r2SCAN with HSE06 band edges predicts that MnRu on top of a-Al2O3 (remark: a learned potential made the glass; doubtful) has a hole barrier of 4.079 eV. hybrid DFT (HSE06) gives AgNH3I (P21/m, #11) a calculated least direct gap of 3.24 eV, a calculated band gap with spin-orbit coupling of 3.09 eV and a calculated least direct gap with spin-orbit coupling of 3.20 eV. r2SCAN+rVV10 gives GaLa3P4 (Pmc21, #26) a volume of 24.4 Å³/atom. DFT (r2SCAN) gives PdK3H5 (P4/mbm, #127) a mean on site force constant (K) of 30 N/m, a mean on site force constant (Pd) of 289 N/m and a mean on site force constant (H) of 66 N/m.